Calculated properties

* Ti3NbMn (C2/m): r²SCAN mean Bader charge (Ti) 0.83 e, mean Bader charge (Nb) -0.82 e, mean Bader charge (Mn) -1.66 e
* Rb2BO2(OH) (Pnma): r²SCAN mean Bader charge (Rb) 0.86 e, mean Bader charge (H) 0.61 e, mean Bader charge (B) 2.38 e, mean Bader charge (O) -1.57 e
* PbCr3S5 (C2/m): r²SCAN mean Bader charge (Pb) 0.70 e, mean Bader charge (Cr) 1.39 e, mean Bader charge (S) -0.97 e
* C16H16CuN2O5 (P-1): r²SCAN+rVV10 mean Bader charge (N) -1.32 e, mean Bader charge (H) 0.15 e, mean Bader charge (Cu) 1.20 e, mean Bader charge (C) 0.33 e, mean Bader charge (O) -1.24 e
* ScNb2Fe9 (R-3m): r²SCAN mean Bader charge (Sc) 1.60 e, mean Bader charge (Nb) 0.91 e, mean Bader charge (Fe) -0.38 e
* CaScPt (Pnma): r²SCAN mean Bader charge (Ca) 1.34 e, mean Bader charge (Sc) 1.44 e, mean Bader charge (Pt) -2.78 e
* La2Y3Rh2 (C2/m): r²SCAN mean Bader charge (La) 0.72 e, mean Bader charge (Y) 1.09 e, mean Bader charge (Rh) -2.35 e
* Ca3Fe2Sn7 (Cmmm): r²SCAN mean Bader charge (Ca) 1.39 e, mean Bader charge (Fe) -0.17 e, mean Bader charge (Sn) -0.55 e
* Cd2MnSbO6 (C2/m): r²SCAN+U mean Bader charge (Cd) 1.34 e, mean Bader charge (Mn) 1.88 e, mean Bader charge (Sb) 3.05 e, mean Bader charge (O) -1.27 e
* BaPrSn2S6 (Pmc21): r²SCAN mean Bader charge (Ba) 1.51 e, mean Bader charge (Pr) 1.98 e, mean Bader charge (Sn) 1.51 e, mean Bader charge (S) -1.09 e
* cubic Laves phase LuIr2: r²SCAN mean Bader charge (Lu) 1.70 e, mean Bader charge (Ir) -0.85 e
* CaAcOsO6 (P312): r²SCAN mean Bader charge (Ca) 1.58 e, mean Bader charge (Ac) 2.39 e, mean Bader charge (Os) 2.79 e, mean Bader charge (O) -1.13 e